Calculated properties

AgCeOTe (P4/nmm) by DFT-r2SCAN -> shortest Ce–O bond length 2.39 Å, shortest Ag–Te bond length 2.90 Å
KAsIF3 (P-1) by DFT-r2SCAN -> shortest As–F bond length 1.77 Å, shortest K–F bond length 2.73 Å, shortest As–I bond length 3.23 Å